DFT results

Formula; Symmetry; Functional; Result; experiment
Ta2N; P-31m; a learned potential, harmonic, on a structure that the potential relaxed and DFT didn't; "MLIP ratio of the top to the bottom of the first phonon gap (1 if gapless) 2.26; zero-point energy from a machine-learned potential 55.9 meV/atom; vibrational entropy at 298 K from a machine-learning potential 74.7 J/(mol K)"; Ta2N (hexagonal): standard entropy = 74.5 J/(mol K) (298 K)
Cd2Ag3Sr; No. 191; DFT-r2SCAN; "convex hull distance ΔE_hull 2 meV/atom; atomisation energy per atom 2.32 eV per atom; D(EF) 0.33 per eV per atom; unrenormalised electronic heat capacity coefficient 4.74 mJ/(mol K²); theoretical density 7.71 g/cm3"; -
MgAg2SiSeS3; No. 8; r2SCAN, harmonic; "ratio of upper to lower edge energy of the lowest-energy phonon gap with the r2SCAN meta-GGA (taken as 1 if gapless) 1.05; vibrational zero-point energy at the r²SCAN level 38.7 meV/atom; r2SCAN vibrational entropy at 298 K 271.2 J/(mol K)"; -
NbV3Ru2; Cmmm; DFT-r2SCAN; "convex hull distance ΔE_hull 58 meV/atom; atomisation energy per atom 5.80 eV per atom; D(EF) 0.55 per eV per atom; unrenormalised electronic heat capacity coefficient 7.74 mJ/(mol K²); theoretical density 8.87 g/cm3"; -